First-principles data

Ni1 Pd3 Sc3 Ti1 [C2/c]
functional: DFT (PBEsol)
cell volume per atom: 16.4 Å³ per atom

Er2Mn2O7 [Fd-3m]
functional: r²SCAN+U
1D u_rms(Er) at 0 K: 0.032 Å
1D u_rms(Mn) at 0 K: 0.033 Å
1D u_rms(O) at 0 K: 0.051 Å

Ag2 Cl2 Cs1 I1 [P21/m]
functional: r²SCAN+SOC
cell volume per atom: 33.2 Å³ per atom

Bi1 Fe1 Se1 [Pbca]
functional: r2SCAN meta-GGA
B_0: 59 GPa

Si1 Te2 Y3 [C2/c]
functional: r²SCAN+rVV10
yttrium 4d occupation number per atom: 2.1
mean energy of the filled yttrium 4d states measured from the Fermi level: -3.10 eV
silicon 3p occupation number per atom: 3.3
mean energy of the filled silicon 3p states measured from the Fermi level: -1.94 eV
tellurium 5s occupation number per atom: 1.6
mean energy of the filled tellurium 5s states measured from the Fermi level: -12.52 eV

Ge1 Nb2 Si1 Ta2 [P4mm]
functional: SevenNet-0 (machine-learned potential)
lowest ω_opt(Γ) (< 0 if imaginary): 77.48 cm⁻¹

In1 Pt6 Zn5 [Immm]
functional: r2SCAN meta-GGA
remark: metallic, and in good metals electrons carry most of the heat
B/G: 2.72
compressional wave velocity: 4.32 km/s
transverse sound velocity: 2.15 km/s
average sound velocity: 2.41 km/s
Debye characteristic temperature: 292 K
minimum lattice contribution to the thermal conductivity: 0.80 W/(m·K)

O1 Zr3 [P6322]
functional: r2SCAN meta-GGA
average second-order on-site IFC of Zr atoms: 164 N/m
average second-order on-site IFC of O atoms: 157 N/m

Fe4 Ta1 Zr5 [P4/mmm]
functional: r2SCAN meta-GGA
largest magnetic moment from the spin density integrated over an atomic sphere: 1.62 μ_B

Ca1 Mg5 Se6 [C2/m]
functional: HSE06 hybrid DFT
high-frequency dielectric constant: 5.77
refractive index n: 2.40
Δn: 0.002
reflectance in the transparent region below the gap: 0.170
α_e: 37.7 Å³ per formula unit

P-6m2 WN(0001) on R3m NiS(10-11)
functional: r²SCAN+rVV10
work of interfacial separation: 3.38 J m-2
minimum atom–atom distance between film and substrate: 2.34 Å
contact potential: -0.133 eV

KPd2Pb2 [C2/m], (40-1) surface
functional: r2SCAN meta-GGA
WF: 3.58 eV